Simulation summary

- C12H16F6O6 (P21212): r²SCAN+rVV10 shifted to the HSE06 gap refractive index in the long-wavelength limit 1.50, electronic contribution to the dielectric constant 2.25, 589 nm refractive index 1.51, long-wavelength Δn 0.039, birefringence at 589 nm 0.040, constringence 76
- monoclinic FeCuNa2O4 (P2/m, monoclinic): r²SCAN+U rigidity modulus 61 GPa, Young's modulus 150 GPa
- orthorhombic germanium(II) sulfide, [001] axis strained uniaxially by -0.8%: rVV10 lowest ω_opt(Γ) (< 0 if imaginary) 40.21 1/cm
- orthorhombic TiAg3F8 (C222, orthorhombic): DFT-r2SCAN g(E_F) 0.40 per eV per atom
- rhombohedral VTa2NbC3 (R3m, rhombohedral): DFT-r2SCAN DOS within ~0.2 eV of E_F 0.411 states/eV per atom
- orthorhombic Fe2LaSbO6 (Cmc2_1, orthorhombic): r²SCAN+U largest altermagnetic band splitting 0.10 eV, mean altermagnetic spin-splitting energy ⟨ΔE⟩ 0.017 eV, energy gain of the most stable altermagnetic configuration over the lowest non-altermagnetic one 26.4 meV per magnetic atom
- rock-salt cadmium monoxide, (110) plane strained biaxially by +2%: WC DOS within ~0.2 eV of E_F 0.202 states/eV per atom, average band velocity magnitude at E_F 2.250 10⁵ m/s, E_strained − E_unstrained 7.390 meV atom⁻¹, mean in-plane stress σ_∥ (positive = tensile) 4.593 GPa
- orthorhombic CrTaTi (Imma, orthorhombic): DFT-r2SCAN electric field gradient V_zz at Ti 2.16 ×10²¹ V/m², electric field gradient asymmetry η at the titanium nucleus 0.59, absolute value of eQV_zz/h at the titanium nucleus 12.9 MHz, highest nuclear quadrupole resonance frequency of titanium 2.66 MHz, electric field gradient V_zz at Ta -12.7 ×10²¹ V/m², electric field gradient asymmetry η at the tantalum nucleus 0.48
- monoclinic Al2GaSb3 (Cc, monoclinic), p-type carriers: r²SCAN+SOC (remark: The undoped crystal's own electrons and holes change the coefficient by 10 μV/K or more up to 10¹⁸ per cm³ at 900 K, and the second set's often at heavier doping and lower temperature too. Those values hang on the gap, and on giving electrons and holes the same relaxation time. r2SCAN usually makes a gap too narrow. HSE06 gives these bands a gap of 1.35 eV) S (600 K, doping 1e+18 cm⁻³) 518 uV/K, S (600 K, doping 1e+19 cm⁻³) 322 uV/K, S (600 K, doping 1e+20 cm⁻³) 149 uV/K, S (600 K, doping 1e+21 cm⁻³) 55 uV/K
- tetragonal Sn2MgSc (P4/mmm, tetragonal): DFT-r2SCAN Sc 3d PDOS per atom integrated over occupied states 2.1, mean energy of the filled scandium 3d states measured from the Fermi level -1.94 eV, Sn 5s PDOS per atom integrated over occupied states 1.6, mean energy of the filled tin 5s states measured from the Fermi level -7.59 eV, Sn 5p PDOS per atom integrated over occupied states 3.1, mean energy of the filled tin 5p states measured from the Fermi level -3.16 eV
- SrCaCu (C2/m): DFT-r2SCAN intraband plasma frequency 3.47 eV, RMS Fermi velocity 4.63 ×10⁵ m/s, product of electrical resistivity ρ and carrier mean free path λ 20.4 ×10⁻¹⁶ Ω m², smallest principal plasma frequency 3.00 eV, largest principal value of ω_p 4.22 eV, product of bulk resistivity and mean free path (ρ_0λ) along the optimal axis 14.8 ×10⁻¹⁶ Ω m²
- orthorhombic AuPtFe2 (Pmmm, orthorhombic): DFT-r2SCAN rigidity modulus 76.8 GPa, Young's modulus 202 GPa, ν 0.31, calculated density 14.5 g/cm3, bulk modulus −V(∂P/∂V) 179 GPa, elastic anisotropy index Aᵁ 0.96
- monoclinic C12H8FeMoN2O4 (P2_1/m, monoclinic): r²SCAN+rVV10 E_above_hull 173 meV atom⁻¹, E_coh per atom 5.50 eV/atom, calculated density 2.30 g/cm3
- orthorhombic CoSc3As2 (Pnma, orthorhombic): DFT-r2SCAN electric field gradient V_zz at Co -4.55 ×10²¹ V/m², electric field gradient asymmetry η at the cobalt nucleus 0.71, absolute value of eQV_zz/h at the cobalt nucleus 46.2 MHz, highest nuclear quadrupole resonance frequency of cobalt 9.38 MHz
- tetragonal AuY2Sb4 (P-4m2, tetragonal): r²SCAN+rVV10 average imaginary part of the interband relative permittivity (800–2500 nm) 23
- tetragonal GaSrLi (I4/mmm, tetragonal): DFT-r2SCAN interband contribution to ε_2 at 0.5 eV 9.7, interband contribution to ε_2 at 0.75 eV 4.7, interband contribution to ε_2 at 1 eV 7.1, interband contribution to ε_2 at 1.25 eV 22, interband contribution to ε_2 at 1.5 eV 27, interband contribution to ε_2 at 2 eV 17
- CaPd3B (Cmcm): DFT-r2SCAN real relative permittivity (n² − k²) at 633 nm 2.0, dielectric loss factor ε″ at 633 nm wavelength 23
- rhombohedral Cu4MgGe2 (R-3m, rhombohedral): DFT-r2SCAN product of resistivity and electron mean free path along the least favourable axis 19.5 ×10⁻¹⁶ Ω m²
- Ni3Ag2Cu2 (C2/m): DFT-r2SCAN net magnetization 0.20 μB/atom
- rhombohedral YbNaS2 (R-3m, rhombohedral): r²SCANh calculated minimum direct energy gap 1.12 eV
- rhombohedral BiErO3 (R3c, rhombohedral): r²SCANh cell volume per atom 15.6 Å3/atom
- monoclinic Tl4K3I8 (C2/m, monoclinic): r²SCAN+rVV10 mean Bader charge on potassium atoms 0.83 e, mean Bader charge on thallium atoms 0.62 e, mean Bader charge on iodine atoms -0.62 e
- tetragonal Os4SmB4 (P4_2/n, tetragonal): DFT-r2SCAN formation energy from the elements -0.44 eV/atom
- Ni3Sn4(100) (C2/m)/CaZn2As2(10-11) (P-3m1): r²SCAN+rVV10 shortest nearest-neighbor distance across the interface 2.34 angstrom